compound, symmetry, method, result
hexagonal SrSi2 (strontium disilicide), P6/mmm, MACE-MPA-0 (machine-learned potential), lowest optical phonon at the zone centre (negative if imaginary) -88.47 cm⁻¹
orthorhombic LuAP, -, "r²SCAN, Reuss's bound at 300 K", Reuss bulk modulus at 300 K by r2SCAN 212.5 GPa